Calculated properties

MnNbF6 (space group P-1) by r²SCAN+U => net moment 0.00 μB/formula unit
TlCoF3 (space group P4/mmm) by r²SCAN => net moment 0.00 μB/formula unit
VMoSeTe3 (space group #156) by rev-vdW-DF2 (remark: another spin order may be lower) => net moment 0.87 μB/formula unit
LiV2Cl6 (space group #34) by r²SCAN => net moment 5.00 μB/formula unit
antifluorite Rb2Te by r²SCAN+rVV10 => net moment 0.00 μB/formula unit
SrCu4Sn2 (space group #140) by PBE => net moment 0.00 μB/formula unit
K2PtAt6 (space group #225) by r²SCAN+rVV10 => net moment 0.00 μB/formula unit
Sr2Fe2OSe2F2 (space group #139) by HSEsol (remark: other calculations of this phase find no net moment) => net moment 8.00 μB/formula unit
BeHgMnTe3 (space group Imm2) by PBEsol (remark: not the ground state) => net moment 5.00 μB/formula unit
Fe2CoCu (space group P2/m) by LDA (remark: another spin order may be lower) => net moment 6.59 μB/formula unit
W7Fe12Ga6 (space group #166) by r²SCAN => net moment 28.40 μB/formula unit
HfCo2 (space group #227) by PBE (remark: doubtful) => net moment 0.01 μB/formula unit
Mn2Ni3Si3 (space group Pnma) by r²SCAN (remark: the magnetic order is undecided) => net moment 0.00 μB/formula unit
zircon DyVO4 by optB86b-vdW+U (remark: other calculations of this phase find no net moment) => net moment 5.00 μB/formula unit
TiTa6Re5 (space group #123) by r²SCAN+rVV10 => net moment 0.00 μB/formula unit
SmThPo6 (space group #38) by r²SCAN+D4 (remark: 4f moments left out) => net moment 0.00 μB/formula unit
KBi(SO4)2 (space group #155) by HSE06 => net moment 0.00 μB/formula unit
La8Mg3Co2 (space group #12) by r²SCAN => net moment 0.00 μB/formula unit
Cr3CN2 (space group #71) by r²SCAN => net moment 0.00 μB/formula unit
gamma′-Fe4N by PBE+D3 => net moment 9.73 μB/formula unit
Ca5In6Al9 (space group #166) by r²SCAN => net moment 0.00 μB/formula unit
Ca7N (space group #12) by r²SCAN+rVV10 => net moment 0.39 μB/formula unit
NbHTe2 (space group #160) by r²SCAN+rVV10 => net moment 0.00 μB/formula unit
Ba11Bi9O30 (space group #2) by r²SCAN => net moment 0.00 μB/formula unit